MnV2O4 (Fd-3m)
functional: LAK
magnetic moment: 3.00 μB/formula unit

La2ScAl2 (P4/mbm)
functional: DFT-r2SCAN
magnetic moment: 0.00 μB/formula unit

UAu2 (Cmcm)
functional: DFT-r2SCAN
remark: another spin order may be lower
magnetic moment: 2.94 μB/formula unit

Np3Co2Si4 (C2/m)
functional: DFT-r2SCAN
magnetic moment: 0.00 μB/formula unit

CsCl-type TiAu
functional: DFT-PBEsol
remark: another spin order may be lower
magnetic moment: 0.76 μB/formula unit

Y$_7$Pt$_3$ intermetallic (P6$_3$mc)
functional: DFT-r2SCAN
magnetic moment: 2.51 μB/formula unit

Sc$_4$CoPt intermetallic (C2/c)
functional: DFT-r2SCAN
magnetic moment: 0.00 μB/formula unit

Zr$_2$Hf$_2$CoIrSi$_4$ (C222)
functional: DFT-HSE06
remark: another spin order may be lower
magnetic moment: 1.87 μB/formula unit

hafnium nitride Hf$_3$N$_4$ (Pnma)
functional: DFT-r2SCAN
magnetic moment: 0.00 μB/formula unit

bismuth ruthenium technetium oxide BiRuTcO$_6$ (P312)
functional: DFT-r2SCAN
magnetic moment: 0.00 μB/formula unit

manganese iron niobium nitride Mn$_6$Fe$_2$NbN$_9$ (C2/m)
functional: DFT-r2SCAN
magnetic moment: 0.00 μB/formula unit

(C$_6$H$_{16}$O$_2$N$_2$)(HI$_2$O$_6$)(IO$_3$) (P2$_1$)
functional: r2SCAN+rVV10
magnetic moment: 0.00 μB/formula unit

potassium sodium aluminum sulfide K$_4$NaAlS$_4$ (I$\bar{4}$)
functional: DFT-PBE
magnetic moment: 0.00 μB/formula unit

technetium chloride TcCl$_4$ (Pbca)
functional: r2SCAN+rVV10
magnetic moment: 0.00 μB/formula unit

Mn$_2$PdNi$_6$ intermetallic (C2/m)
functional: LDA (VWN)
remark: another spin order may be lower
magnetic moment: 9.77 μB/formula unit

MnB4 (P21/c)
functional: DFT-r2SCAN
remark: in its own antiferromagnetic order
magnetic moment: 0.00 μB/formula unit

Ca2MgH4Te (P4/mmm)
functional: DFT-r2SCAN
magnetic moment: 0.00 μB/formula unit

Mn$_2$Fe intermetallic (I4/mmm)
functional: DFT-r2SCAN
magnetic moment: 0.00 μB/formula unit

nickel cadmium boride Ni$_5$CdB$_4$ (C2/m)
functional: DFT-r2SCAN
magnetic moment: 0.00 μB/formula unit

Ag2CdSiTe2Se2 (P1)
functional: r2SCAN+rVV10
magnetic moment: 0.00 μB/formula unit

lithium vanadium bromide Li$_6$VBr$_8$ (Fm$\bar{3}$m)
functional: DFT-PBEsol
remark: another spin order may be lower
magnetic moment: 3.0 μB/formula unit

barium ruthenium tantalum oxide Ba$_2$RuTaO$_6$ (Fm$\bar{3}$m)
functional: DFT (LDA)
magnetic moment: 0.54 μB/formula unit

Mn$_2$Fe$_2$PdNi$_3$ intermetallic (P4mm)
functional: DFT-PBEsol
remark: another spin order may be lower
magnetic moment: 14.84 μB/formula unit

Sr2CuI6 (C2/m)
functional: DFT-r2SCAN
remark: another spin order may be lower
magnetic moment: 0.93 μB/formula unit

GdIr2Si2 (P4/nmm)
functional: DFT-r2SCAN
magnetic moment: 0.00 μB/formula unit

Cr$_2$O$_3$F (P1)
functional: r2SCAN+U
magnetic moment: 5.00 μB/formula unit

MoPd3 (Pm-3m)
functional: DFT-HSE06
magnetic moment: 0.00 μB/formula unit

K2Co3Se4 (Fmmm)
functional: DFT-r2SCAN
magnetic moment: 0.00 μB/formula unit

scandium iridium silicide ScIrSi$_2$ (Pnma)
functional: DFT-r2SCAN
magnetic moment: 0.00 μB/formula unit

iron ruthenium aluminum silicide FeRu$_2$Al$_4$Si (P4/mmm)
functional: DFT-r2SCAN
magnetic moment: 0.00 μB/formula unit

RuRhCoNi$_2$ intermetallic (Cm)
functional: DFT-PBEsol
remark: another spin order may be lower
magnetic moment: 1.21 μB/formula unit

lanthanum aluminum selenide La$_2$AlSe$_5$ (Pmc2$_1$)
functional: r2SCAN+rVV10
magnetic moment: 0.00 μB/formula unit